DFT results

formula, symmetry, system, theory, result
BaLaCl4, C2/c, -, r2SCAN+rVV10, mean Bader charge on barium atoms 1.61 e; mean Bader charge on lanthanum atoms 1.56 e; mean Bader charge on chlorine atoms -0.79 e
C8H8Br2CoN2S2(11-1) surface, C2/c, "top layer H, then H and C", r2SCAN+rVV10, mean tensile surface stress (τ11 + τ22)/2 0.0 N/m